Calculated properties

Calculations on NbMo₄PtAl₂ (space group No. 6) with r²SCAN+D3(BJ) yield a unit cell volume (Z = 1) of 122.4 Å³ and a volume per atom of 15.30 Å³.
With r²SCAN+rVV10, we obtain for SrP (space group No. 189) a unit cell volume (Z = 6) of 337.8 Å³ and a volume per atom of 28.15 Å³.
Calculations on YMgAl₄ (space group No. 216) with OFR2 yield a unit cell volume (24 atoms) of 459.3 Å³ and a volume per atom of 19.14 Å³.
With MACE-MPA-0 (machine-learned potential), we obtain for Pd₇Ni (space group No. 225) a unit cell volume (Z = 4) of 478.4 Å³.
Calculations on In₄Sb₃As (space group No. 121) with r²SCAN+rVV10 yield a unit cell volume (16 atoms) of 527.0 Å³.
With PET-OMat-S (machine-learned potential), we obtain for Fe₆CoPt (space group No. 38) a unit cell volume (Z = 2) of 197.6 Å³.
With r2SCAN, we obtain for CdZn5Te6 (space group P3m1) a unit cell volume (Z = 1) of 355.7 Å³.
Calculations on BeTe (beryllium telluride) (space group No. 160) with r2SCAN yield a unit cell volume (hexagonal axes) of 679.2 Å³, a number of formula units Z of 15 and a volume per atom of 22.64 Å³.
With PBEsol0+SOC, we obtain for Cd₂Hg₃STe₄ (space group No. 8) a unit cell volume of 632.8 Å³ and a number of atoms in the cell of 20.
Calculations on TiGe₂ (titanium digermanide) (space group No. 139) with optB88-vdW yield a unit cell volume (6 atoms) of 101.1 Å³.
Calculations on Mg₂SnSiAs₄ (space group No. 82) with SevenNet-0 (machine-learned potential) yield a unit cell volume (16 atoms) of 420.8 Å³.
Calculations on Ta₃Pt₂ (space group No. 69) with EAM (force field) (remark: doubtful: it relaxed to a cell whose proportions differ from the given one's by over 8%) yield a unit cell volume of 346.9 Å³, a number of formula units Z of 4 and a volume per atom of 17.35 Å³.
Calculations on Y₃Zr₉Pt₉Au₃Sb₁₄As₂ (space group No. 146) with r2SCAN yield a unit cell volume (hexagonal axes, Z = 3) of 2585 Å³.
With PBEsol, we obtain for GeHf₅N₈ (space group No. 6) a unit cell volume (Z = 1) of 210.2 Å³ and a volume per atom of 15.01 Å³.
Calculations on SnGe₇ (space group No. 38) with PET-OMAD-S (machine-learned potential) yield a unit cell volume of 387.9 Å³ and a number of formula units Z of 2.
With r2SCAN, we obtain for Cd₄Zn₂Se₅Te (space group No. 8) a unit cell volume of 665.3 Å³, a number of formula units Z of 2 and a volume per atom of 27.72 Å³.